{"compound": "Pt2CrTa", "space_group": "P4/mmm, #123", "method": "DFT-r2SCAN", "energy above hull [meV/atom]": 89, "cohesive energy [eV/atom]": 6.22, "states at Fermi level [per eV per atom]": 0.92, "unenhanced Sommerfeld coefficient [mJ/(mol K²)]": 8.64, "density [g/cm³]": 17.09, "formation energy with spin-orbit coupling [eV/atom]": -0.522}